Calculated properties

MnNiSc<sub>6</sub> (P2<sub>1</sub>/m) by r2SCAN → largest atomic moment 3.66 μB, magnetisation 0.00 T, size of the spin polarisation at Fermi level 0.00 %, lead of parallel spins over the best other order -26 meV per magnetic atom
kotoite-type B<sub>2</sub>Mn<sub>3</sub>O<sub>6</sub> by r2SCAN+U (remark: the magnetic order is undecided) → largest atomic moment 4.25 μB, magnetisation 0.00 T, lead of parallel spins over the best other order -21 meV per magnetic atom
MgVSiO4 (Imma) by r2SCAN → largest atomic moment 2.07 μB, magnetisation 0.00 T, lead of parallel spins over the best other order -306 meV per magnetic atom
Bi<sub>15</sub>MnO<sub>48</sub>Y<sub>16</sub> (P1) by r2SCAN (remark: the magnetic order is undecided) → largest atomic moment 3.26 μB, magnetisation 0.04 T, lead of parallel spins over the best other order 0.0 meV per magnetic atom
Co3Ni4Pt (P-6m2) by r2SCAN → largest atomic moment 2.06 μB, magnetisation 1.19 T, size of the spin polarisation at Fermi level 68 %, lead of parallel spins over the best other order 97 meV per magnetic atom
Cs3Nb8O12 (I4/mmm) by r2SCAN (remark: the magnetic order is undecided) → largest atomic moment 0.07 μB, magnetisation 0.02 T, size of the spin polarisation at Fermi level 3 %
Sc5Tl2Bi2 (Cmce) by r2SCAN+rVV10 (remark: the magnetic order is undecided) → largest atomic moment 0.17 μB, magnetisation 0.05 T, size of the spin polarisation at Fermi level 74 %
Ag<sub>4</sub>CaO<sub>3</sub> (P-3m1) by r2SCAN (remark: the magnetic order is undecided) → largest atomic moment 0.18 μB, magnetisation 0.01 T, size of the spin polarisation at Fermi level 4 %, lead of parallel spins over the best other order 2 meV per magnetic atom
Ba2NiAs2 (C2/m) by r2SCAN → largest atomic moment 0.88 μB, magnetisation 0.00 T, size of the spin polarisation at Fermi level 0.00 %, lead of parallel spins over the best other order -32 meV per magnetic atom
MnPt<sub>6</sub>Zr (P4/mmm) by r2SCAN → largest atomic moment 4.20 μB, magnetisation 0.46 T, size of the spin polarisation at Fermi level 2 %, lead of parallel spins over the best other order 6 meV per magnetic atom
I<sub>4</sub>O<sub>3</sub>W<sub>2</sub> (C2/m) by r2SCAN+D4 (remark: the magnetic order is undecided) → largest atomic moment 0.07 μB, magnetisation 0.02 T, size of the spin polarisation at Fermi level 66 %
BeMn (Pm-3m) by PBEsol → largest atomic moment 2.25 μB, magnetisation 1.44 T, size of the spin polarisation at Fermi level 47 %, lead of parallel spins over the best other order 99 meV per magnetic atom
CPY<sub>3</sub> (C2/m) by r2SCAN (remark: the magnetic order is undecided) → largest atomic moment 0.03 μB, magnetisation 0.04 T, size of the spin polarisation at Fermi level 24 %
CoRu<sub>5</sub>Sc<sub>6</sub> (Immm) by r2SCAN → largest atomic moment 1.31 μB, magnetisation 0.00 T, size of the spin polarisation at Fermi level 0.00 %, lead of parallel spins over the best other order -18 meV per magnetic atom
Mg<sub>2</sub>MnO<sub>6</sub>Sn (P-1) by r2SCAN+U+rVV10 (remark: the magnetic order is undecided) → largest atomic moment 2.64 μB, magnetisation 0.00 T, lead of parallel spins over the best other order 0.0 meV per magnetic atom
Al<sub>6</sub>Ni<sub>6</sub>O<sub>18</sub>PtSr (R-3) by HSE06 → largest atomic moment 1.67 μB, magnetisation 0.00 T, lead of parallel spins over the best other order -37 meV per magnetic atom
MnFeB4 (Cmmm) by r2SCAN → largest atomic moment 3.84 μB, magnetisation 0.00 T, size of the spin polarisation at Fermi level 0.00 %, lead of parallel spins over the best other order -99 meV per magnetic atom
Nb2VO6 (Pbcn) by r2SCAN+U → largest atomic moment 2.12 μB, magnetisation 0.00 T, lead of parallel spins over the best other order -33.8 meV per magnetic atom
triclinic NaGdGe38Se32S8 (P1) by r2SCAN (remark: the magnetic order is undecided) → largest atomic moment 6.97 μB, magnetisation 0.04 T, lead of parallel spins over the best other order 0.0 meV per magnetic atom
Ni<sub>3</sub>S<sub>4</sub>Tl (Fmm2) by r2SCAN (remark: the magnetic order is undecided) → largest atomic moment 0.26 μB, magnetisation 0.06 T, size of the spin polarisation at Fermi level 97 %, lead of parallel spins over the best other order 0.2 meV per magnetic atom
SiTaTm (P4/nmm) by r2SCAN (remark: 4f moments left out) → largest atomic moment 0.18 μB, magnetisation 0.12 T, size of the spin polarisation at Fermi level 25 %
rhombohedral Gd1 Se2 Tl1 (R-3m, No. 166) by r2SCAN → largest atomic moment 6.99 μB, magnetisation 0.00 T, lead of parallel spins over the best other order -3 meV per magnetic atom
MnP<sub>4</sub>Si<sub>2</sub> (Cm) by r2SCAN → largest atomic moment 1.27 μB, magnetisation 0.11 T, size of the spin polarisation at Fermi level 100 %, lead of parallel spins over the best other order 57 meV per magnetic atom
B<sub>2</sub>CeNiRu<sub>2</sub> (Cmmm) by r2SCAN (remark: the magnetic order is undecided) → largest atomic moment 0.42 μB, magnetisation 0.06 T, size of the spin polarisation at Fermi level 34 %, lead of parallel spins over the best other order 0.0 meV per magnetic atom
Ni<sub>2</sub>O<sub>6</sub>Sr<sub>3</sub> (I4/mmm) by r2SCAN → largest atomic moment 0.84 μB, magnetisation 0.00 T, size of the spin polarisation at Fermi level 0.00 %, lead of parallel spins over the best other order -5 meV per magnetic atom
RaScO3 (Pm-3m) by r2SCAN → largest atomic moment 0.34 μB, magnetisation 0.15 T, size of the spin polarisation at Fermi level 100 %, lead of parallel spins over the best other order 26 meV per magnetic atom
MnPr<sub>2</sub>Te<sub>5</sub>Tl (P2/c) by r2SCAN (remark: 4f moments left out) → largest atomic moment 4.25 μB, magnetisation 0.00 T, size of the spin polarisation at Fermi level 0.00 %, lead of parallel spins over the best other order -159 meV per magnetic atom
Cr<sub>5</sub>LiO<sub>24</sub>Si<sub>8</sub> (C2) by r2SCAN+U+rVV10 (remark: the magnetic order is undecided) → largest atomic moment 2.50 μB, magnetisation 0.43 T, lead of parallel spins over the best other order 0.0 meV per magnetic atom
CrMo2O6 (P21/c) by r2SCAN+U → largest atomic moment 2.45 μB, magnetisation 0.71 T, lead of parallel spins over the best other order 2 meV per magnetic atom
In<sub>7</sub>O<sub>28</sub>V<sub>8</sub>W (C2) by r2SCAN (remark: the magnetic order is undecided) → largest atomic moment 1.00 μB, magnetisation 0.22 T, size of the spin polarisation at Fermi level 100 %, lead of parallel spins over the best other order 2 meV per magnetic atom
PdS<sub>2</sub>Ti (C2/m) by r2SCAN+rVV10 (remark: the magnetic order is undecided) → largest atomic moment 0.17 μB, magnetisation 0.01 T, size of the spin polarisation at Fermi level 9 %, lead of parallel spins over the best other order 1 meV per magnetic atom
CCl<sub>7</sub>Tc (P-1) by r2SCAN+rVV10 → largest atomic moment 1.84 μB, magnetisation 0.00 T, lead of parallel spins over the best other order -5 meV per magnetic atom